Calculated properties

compound	symmetry	theory	remark	result
FeTiO3	P1	r²SCAN+U and HSE06	signs depend on the cell's orientation	piezoelectric strain coefficient (d31) -0.2 pC/N; piezoelectric strain coefficient (d32) 0.3 pC/N; piezoelectric strain coefficient (d33) -0.3 pC/N; piezoelectric strain coefficient (d34) 2.0 pC/N; piezoelectric strain coefficient (d35) 3.1 pC/N; piezoelectric strain coefficient (d36) 1.1 pC/N
ordered Mg0.5Zn0.5Se	P-4m2	r²SCAN+rVV10 and r²SCAN	signs depend on the cell's orientation	piezoelectric strain coefficient (d15) -5.9 pC/N; piezoelectric strain coefficient (d31) -2.0 pC/N
LiScP2O7 (lithium scandium diphosphate)	P21	r2SCAN	signs depend on the cell's orientation	piezoelectric strain coefficient (d34) 1.2 pC/N; piezoelectric strain coefficient (d36) -1.1 pC/N
Gd3O24Y13	P1	r²SCAN and HSE06	signs depend on the cell's orientation	piezoelectric strain coefficient (d31) 0.0 pC/N; piezoelectric strain coefficient (d32) 0.0 pC/N; piezoelectric strain coefficient (d33) -0.1 pC/N; piezoelectric strain coefficient (d34) 0.1 pC/N; piezoelectric strain coefficient (d35) 0.1 pC/N; piezoelectric strain coefficient (d36) 0.0 pC/N
Al2O7SiSr2	P21	r2SCAN	signs depend on the cell's orientation	piezoelectric strain coefficient (d14) -0.5 pC/N; piezoelectric strain coefficient (d16) 0.0 pC/N; piezoelectric strain coefficient (d21) 0.2 pC/N; piezoelectric strain coefficient (d22) 0.3 pC/N; piezoelectric strain coefficient (d23) -0.1 pC/N; piezoelectric strain coefficient (d25) 4.2 pC/N
InGa2F9	P321	r2SCAN	signs depend on the cell's orientation	piezoelectric strain coefficient (d11) 3.8 pC/N; piezoelectric strain coefficient (d14) -1.1 pC/N
CdCu2S2Se2Si	C2	r2SCAN	signs depend on the cell's orientation	piezoelectric strain coefficient (d34) -4.3 pC/N; piezoelectric strain coefficient (d36) -4.4 pC/N
P2S7Zn2	C2	r2SCAN	signs depend on the cell's orientation	piezoelectric strain coefficient (d14) 3.5 pC/N; piezoelectric strain coefficient (d16) -5.7 pC/N; piezoelectric strain coefficient (d21) 0.0 pC/N; piezoelectric strain coefficient (d22) 1.2 pC/N; piezoelectric strain coefficient (d23) 1.2 pC/N; piezoelectric strain coefficient (d25) -1.9 pC/N
AlGaMgSe2Te2	P1	r²SCAN+rVV10 and r²SCAN	signs depend on the cell's orientation	piezoelectric strain coefficient (d11) -0.8 pC/N; piezoelectric strain coefficient (d12) 1.0 pC/N; piezoelectric strain coefficient (d13) -0.7 pC/N; piezoelectric strain coefficient (d14) 3.6 pC/N; piezoelectric strain coefficient (d15) 0.6 pC/N; piezoelectric strain coefficient (d16) -0.6 pC/N
B36CCa3Si9	R3m	r2SCAN	signs depend on the cell's orientation	piezoelectric strain coefficient (d15) -0.1 pC/N; piezoelectric strain coefficient (d22) 0.0 pC/N; piezoelectric strain coefficient (d31) 0.0 pC/N; piezoelectric strain coefficient (d33) 0.0 pC/N
YAsS3	Ama2	r²SCAN+rVV10 and r²SCAN	signs depend on the cell's orientation	piezoelectric strain coefficient (d15) -8.0 pC/N; piezoelectric strain coefficient (d24) 5.2 pC/N; piezoelectric strain coefficient (d31) 5.4 pC/N; piezoelectric strain coefficient (d32) -4.7 pC/N; piezoelectric strain coefficient (d33) -3.9 pC/N
Ag2ZnSiO4	Pc	r2SCAN	signs depend on the cell's orientation	piezoelectric strain coefficient (d11) 16.2 pC/N; piezoelectric strain coefficient (d12) -11.4 pC/N; piezoelectric strain coefficient (d13) -6.2 pC/N; piezoelectric strain coefficient (d15) -9.4 pC/N; piezoelectric strain coefficient (d24) 6.1 pC/N; piezoelectric strain coefficient (d26) -9.6 pC/N
Ba4I6O	P63mc	r²SCAN+rVV10 and r²SCAN	signs depend on the cell's orientation	piezoelectric strain coefficient (d15) -1.7 pC/N; piezoelectric strain coefficient (d31) 2.7 pC/N; piezoelectric strain coefficient (d33) -7.0 pC/N
Li2BeSiO4 (lithium beryllium silicate)	C2221	r2SCAN	signs depend on the cell's orientation	piezoelectric strain coefficient (d14) 2.1 pC/N; piezoelectric strain coefficient (d25) 2.0 pC/N; piezoelectric strain coefficient (d36) 1.7 pC/N
HgZnS2	Cm	r2SCAN	signs depend on the cell's orientation	piezoelectric strain coefficient (d31) 1.2 pC/N; piezoelectric strain coefficient (d32) -4.4 pC/N; piezoelectric strain coefficient (d33) 2.7 pC/N; piezoelectric strain coefficient (d35) -8.5 pC/N
SnGe2Se3	P3m1	r²SCAN+rVV10 and r²SCAN	signs depend on the cell's orientation	piezoelectric strain coefficient (d15) -203 pC/N; piezoelectric strain coefficient (d22) -75.2 pC/N; piezoelectric strain coefficient (d31) 25.5 pC/N; piezoelectric strain coefficient (d33) -123 pC/N